Simulation summary

[a thermal average over PBEsol's bands (fitted to HSE06's, with spin-orbit coupling)] CuPt-ordered Ga0.5Al0.5As: electrons' conductivity mass on HSE06's bands = 0.106 mₑ, holes' conductivity mass on HSE06's bands = 0.490 mₑ